Computed values

LaPt₄In₆ [I-42m] by r²SCAN → mean interband ε2 from 800 to 2500 nm 15